Simulation summary

When Sn2MgO3 (Cmme, orthorhombic) is calculated with rev-vdW-DF2, the unit cell volume is 433.8 Å³ and the number of formula units Z is 4.